Calculated properties

Calculations on melt-quenched amorphous S-Ga (26 at.% Ga, balance S) with r2SCAN+rVV10 (remark: a learned potential made the glass; this method failed its lab check; its conductivities tend to be low) yield a Allen-Feldman thermal conductivity at 300 K of 0.199 W/(m K) and a thermal diffusivity at 300 K of 0.135 mm²/s.
Calculations on melt-quenched amorphous Si₃₇.₃Ca₂O₂₉.₂N₃₁.₆ with r2SCAN+rVV10 (remark: a learned potential made the glass) yield a Cahill-Pohl minimum thermal conductivity at 300 K of 1.4 W/(m K), a Cahill-Pohl minimum thermal conductivity at high temperature of 2.0 W/(m K), a longitudinal speed of sound of 8.52 km/s and a transverse speed of sound of 4.94 km/s.
With evGW0@r2SCAN, we obtain for chalcopyrite AgGaSe2 (I-42d) (+2.4% uniaxial strain along [110], other dimensions held) a calculated band gap of 1.3 eV. As measured, unstrained AgGaSe2 (chalcopyrite, I-42d) has a band gap of 1.83 eV (300 K).
Calculations on K3Mg20In14 (Pm-3m) with DFT-r2SCAN yield a unscreened plasma energy of free electrons of 2.45 eV, a lowest plasmon of 11.01 eV, a plasmonic quality −ε1/ε2 at 633 nm of 0.11, a sunlight absorbed by an opaque piece of 34 %, a daylight through a 10 nm film of 11 % and a mean interband ε2 from 800 to 2500 nm of 41.
Calculations on free holes in YSc(BO₃)₂ (R3̄, no. 148) with HSE06+SOC yield a Seebeck coefficient at 300 K (doping 1e+18 per cm³) of 723 μV/K, a Seebeck coefficient at 300 K (doping 1e+19 per cm³) of 525 μV/K, a Seebeck coefficient at 300 K (doping 1e+20 per cm³) of 329 μV/K and a Seebeck coefficient at 300 K (doping 1e+21 per cm³) of 150 μV/K.
Calculations on Ba₃CaSn₂ (Ibam, no. 72) with DFT-r2SCAN yield a strongest infrared line of 110 cm-1, a strongest infrared line's intensity of 198 km/mol, a total infrared intensity of 1254 km/mol and a highest polar longitudinal frequency of 170 cm-1.
Calculations on LaRhSi2 (Cmcm) with DFT-r2SCAN yield a rms displacement at 298 K (La, a) of 0.076 Å, a rms displacement at 298 K (La, b) of 0.074 Å, a rms displacement at 298 K (La, c) of 0.076 Å, a rms displacement at 298 K (Rh, a) of 0.086 Å, a rms displacement at 298 K (Rh, b) of 0.079 Å and a rms displacement at 298 K (Rh, c) of 0.083 Å.
With r2SCAN+rVV10, we obtain for PbSe(001) (Cmcm, no. 63) (half a layer of PbSe termination above PbSe, from the bulk band edges) a surface ionization energy of 5.0 eV.
With DFT-r2SCAN, we obtain for ZrNiRuIn (F4̄3m, no. 216) a site moments (Ni) of 0.48 μB and a site moments (Ru) of 0.32 μB.
Calculations on ZnCd₃Hg₂Se₄Te₂ (Cm, no. 8) with SG4 (remark: doubtful: it includes the strain energy of another functional's geometry) yield an energy of mixing from Cd2HgSe2Te and Zn2HgSe2Te in the P3m1 structure of 6.691 meV/atom.
With DD-r2SCANH with spin-orbit coupling, we obtain for Cu2O3 (Fdd2) an excess of the least direct gap over the band gap by DD-r2SCANH of 0.00 eV.
Calculations on LaAu₆ (C2/c, no. 15) with DFT-r2SCAN yield a volume of 20 Å³ per atom.
Calculations on Ba₃Y₂O₆ (Pbam, no. 55) with DFT-r2SCAN yield an energy above hull of 94 meV/atom, a cohesive energy of 6.05 eV/atom and a density of 5.78 g/cm³.
Calculations on PbFe₃(P₂O₇)₂ (P2₁/c, no. 14) with DFT-HSE06 yield an electronic permittivity of 3.12, a refractive index of 1.77, a birefringence of 0.031, a reflectance below the gap of 0.077 and an electronic polarisability of 26.0 Å³ per formula unit.
With DFT-r2SCAN, we obtain for AgIn₆Sn (P1̄, no. 2) a colour CIELAB (L*) of 92, a colour CIELAB (a*) of 1, a colour CIELAB (b*) of 0.00 and a colour CIELAB (C*) of 1.
With DFT-r2SCAN, we obtain for Pd₅Au₂ (C2/c, no. 15) a formation energy of 0.0 eV per atom.
Calculations on Ca₂LaGeS₄Cl₃ (Cmc2₁, no. 36) with DFT-r2SCAN yield a hole mass (along c) of 1.5 m_e and a hole mass (along a) of 18 m_e.
With DFT-r2SCAN, we obtain for Mg2GaO2(BO3) (Pbam) (at 300 K) a median speed (heat carriers along the worst direction) of 3.4 km/s and a median lifetime (heat carriers along the worst direction) of 9.9 ps.
Calculations on ZrPdNiSi₂ (I4̄m2, no. 119) with HISS yield an elastic constant C33 of 306.6 GPa, an elastic constant C44 of 93.03 GPa, a Poisson's ratio (Hill average) of 0.314, a longitudinal speed of sound in a polycrystal of 6.388 km/s, a transverse speed of sound in a polycrystal of 3.326 km/s and an elastic Debye temperature of 454.5 K.
With r2SCAN+rVV10, we obtain for C14H20ClN (P21) a field gradient Vzz (N) of -2.57 ×10²¹ V/m², a field gradient's asymmetry (N) of 0.02, a quadrupole coupling size (N) of 1.27 MHz, a highest NQR line (N) of 0.957 MHz, a field gradient Vzz (Cl) of 2.97 ×10²¹ V/m² and a field gradient's asymmetry (Cl) of 0.27.
With TM, we obtain for Ir10CuPd (P-6m2) a density of states within about 0.4 eV of the Fermi level of 1.176 states/eV per atom.
With DFT-r2SCAN, we obtain for Sc2MnRu5Si2 (P4/mbm) a mean Bader charge (Sc) of 1.63 e, a mean Bader charge (Mn) of 0.63 e, a mean Bader charge (Ru) of -1.03 e and a mean Bader charge (Si) of 0.63 e.
Calculations on MgNiP₂O₇ (C2, no. 5) with HSE06, on the structure from r2SCAN+U yield an electronic permittivity of 2.85.
Calculations on Te on Sb's site next to a vacancy of Sb in zinc-blende GaSb (F-43m) with DFT-HSE06 (remark: Te_Sb–v_Sb can rearrange into a lower defect; v_Sb(-1) can rearrange into a lower defect; v_Sb can rearrange into a lower defect) yield a binding energy (positive if they attract) (Te_Sb(+1) + v_Sb(-1) + 2 e⁻ → Te_Sb–v_Sb(-2)) of 0.75 eV.